DFT results

[r2SCAN] bismuth magnesium zinc oxide (Bi3MgZn2O8) (P-1): net spin magnetic moment including spin–orbit interaction = 0.65 μB per formula unit
[r2SCAN] LaCu2BS4 (11-22) (P3_121): surface energy γ = 0.63 J/m2
[r2SCAN+U] LiYMo3O8 (P3m1): mean onsite force constant of the lithium atoms = 120 N/m, mean onsite force constant of the yttrium atoms = 161 N/m, mean onsite force constant of the molybdenum atoms = 407 N/m, mean onsite force constant of the oxygen atoms = 204 N/m
[r2SCAN+U] MgZnMn2O6 (R3): saturation magnetisation μ_0M_s = 0.72 T
[r2SCAN+rVV10] rubidium silver strontium chloride (RbAgSrCl4) (P2_1/m): m_e* = 0.47 m_e
[r2SCAN with HSE06 band edges] hexagonal gallium(III) sulfide (P6_1), Zn atom occupying a Ga lattice site (Zn_Ga), Wyckoff site 6a, (x, y, z) = (0.01, 0.33, 0), atomic chemical potentials minimizing the defect formation energy (remark: further charges may be stable): midgap formation energy = 0.30 eV
[r2SCAN+U] Ba2YCu3O6F (Pmmm): mean Bader charge on barium atoms = 1.57 e, mean Bader charge on yttrium atoms = 2.24 e, mean Bader charge on copper atoms = 1.09 e, mean Bader charge on oxygen atoms = -1.31 e, mean Bader charge on fluorine atoms = -0.78 e
[r2SCAN+U shifted to the HSE06 gap] Rb7GdFe6O2(PO4)8 (P-1): refractive index n for 589 nm light polarised at 46° to the c axis = 1.71, index of refraction at 55° to the b-axis for a wavelength of 589 nm = 1.73, index of refraction at 589 nm along a principal axis tilted 45° from a = 1.76